Q: What does DFT (r2SCAN) give for the Zr-Ru-In compound Zr5Ru6In (#71)?
A: The energy above hull is 0.0 meV/atom, the cohesive energy is 6.39 eV/atom, the states at Fermi level is 0.20 per eV per atom, the unenhanced Sommerfeld coefficient is 5.5 mJ/(mol K²) and the density is 9.51 g/cm³.

Task: estimate the DFT (r2SCAN) result for Y8Ge5S (#82).
Answer: energy above hull 71 meV/atom, cohesive energy 5.07 eV/atom, states at Fermi level 0.54 per eV per atom, unenhanced Sommerfeld coefficient 17.9 mJ/(mol K²) and density 5.43 g/cm³

Q: What does DFT (r2SCAN) give for the Mg-Ir-Zn compound Mg2IrZn (#59)?
A: The energy above hull is 76 meV/atom, the cohesive energy is 3.33 eV/atom, the states at Fermi level is 0.38 per eV per atom, the unenhanced Sommerfeld coefficient is 3.56 mJ/(mol K²), the density is 8.13 g/cm³ and the formation energy with spin-orbit coupling is -0.316 eV/atom.

Q: What does DFT (r2SCAN) give for the Y-Pd-Cu compound Y3Pd8Cu (#160)?
A: The energy above hull is 162 meV/atom, the cohesive energy is 4.76 eV/atom, the states at Fermi level is 0.49 per eV per atom, the unenhanced Sommerfeld coefficient is 13.8 mJ/(mol K²) and the density is 9.09 g/cm³.

Q: What does DFT (r2SCAN) give for TaNi14Al (P4/mmm)?
A: The energy above hull is 49 meV/atom, the cohesive energy is 4.95 eV/atom, the states at Fermi level is 1.02 per eV per atom, the unenhanced Sommerfeld coefficient is 38.4 mJ/(mol K²), the density is 9.69 g/cm³ and the formation energy with spin-orbit coupling is -0.159 eV/atom.

Task: estimate the DFT (r2SCAN) result for Nb32N3 (niobium nitride) (#10).
Answer: energy above hull 25 meV/atom, cohesive energy 6.54 eV/atom, states at Fermi level 0.91 per eV per atom, unenhanced Sommerfeld coefficient 75.6 mJ/(mol K²) and density 8.40 g/cm³

Q: What does DFT (r2SCAN) give for BaZnSn4 (Cmcm)?
A: The energy above hull is 108 meV/atom, the cohesive energy is 3.02 eV/atom, the states at Fermi level is 0.39 per eV per atom, the unenhanced Sommerfeld coefficient is 5.52 mJ/(mol K²), the density is 6.30 g/cm³ and the formation energy with spin-orbit coupling is -0.262 eV/atom.

Task: estimate the DFT (r2SCAN) result for Hf2BBi (#166).
Answer: energy above hull 47 meV/atom, cohesive energy 5.82 eV/atom, states at Fermi level 0.57 per eV per atom, unenhanced Sommerfeld coefficient 5.40 mJ/(mol K²), density 12.34 g/cm³ and formation energy with spin-orbit coupling -0.509 eV/atom

Task: estimate the DFT (r2SCAN) result for Ce4Pa3UN8 (R-3m).
Answer: energy above hull 3 meV/atom, cohesive energy 6.67 eV/atom, states at Fermi level 0.63 per eV per atom, unenhanced Sommerfeld coefficient 23.7 mJ/(mol K²), density 10.61 g/cm³ and formation energy with spin-orbit coupling -1.768 eV/atom

Q: What does DFT (r2SCAN) give for the Zr-Ta-Fe-Ga compound Zr3Ta3FeGa2 (#189)?
A: The energy above hull is 70 meV/atom, the cohesive energy is 6.00 eV/atom, the states at Fermi level is 0.70 per eV per atom, the unenhanced Sommerfeld coefficient is 14.76 mJ/(mol K²), the density is 10.29 g/cm³ and the formation energy with spin-orbit coupling is -0.303 eV/atom.

Q: What does DFT (r2SCAN) give for Na4Cd3PaO8 (sodium cadmium protactinium oxide) (#166)?
A: The energy above hull is 40 meV/atom, the cohesive energy is 4.24 eV/atom, the states at Fermi level is 0.23 per eV per atom, the unenhanced Sommerfeld coefficient is 8.8 mJ/(mol K²), the density is 6.14 g/cm³ and the formation energy with spin-orbit coupling is -1.954 eV/atom.

Task: estimate the DFT (r2SCAN) result for SrAg5 (P6/mmm).
Answer: energy above hull 0.0 meV/atom, cohesive energy 2.87 eV/atom, states at Fermi level 0.38 per eV per atom, unenhanced Sommerfeld coefficient 5.28 mJ/(mol K²) and density 8.02 g/cm³
When SrAg5 (P6/mmm) is measured, the density is 8.16 g/cm³ (hexagonal).

Q: What does r2SCAN+rVV10 give for La4ON2 (R-3m)?
A: The energy above hull is 32 meV/atom, the cohesive energy is 6.03 eV/atom, the states at Fermi level is 0.37 per eV per atom, the unenhanced Sommerfeld coefficient is 6.09 mJ/(mol K²) and the density is 6.72 g/cm³.

Q: What does DFT (r2SCAN) give for Pu4C2Cl5 (#71)?
A: The energy above hull is 0.0 meV/atom, the cohesive energy is 4.88 eV/atom, the states at Fermi level is 0.47 per eV per atom, the unenhanced Sommerfeld coefficient is 12.1 mJ/(mol K²), the density is 7.91 g/cm³ and the formation energy with spin-orbit coupling is -1.678 eV/atom.

Q: What does DFT (r2SCAN) give for NbMoIr6 (P-6m2)?
A: The energy above hull is 0.0 meV/atom, the cohesive energy is 7.38 eV/atom, the states at Fermi level is 0.46 per eV per atom, the unenhanced Sommerfeld coefficient is 8.56 mJ/(mol K²), the density is 19.08 g/cm³ and the formation energy with spin-orbit coupling is -0.516 eV/atom.

Q: What does DFT (r2SCAN) give for Hf2Rh5Sn (Pbam)?
A: The energy above hull is 0.0 meV/atom, the cohesive energy is 6.32 eV/atom, the states at Fermi level is 0.43 per eV per atom, the unenhanced Sommerfeld coefficient is 8.08 mJ/(mol K²), the density is 13.01 g/cm³ and the formation energy with spin-orbit coupling is -0.919 eV/atom.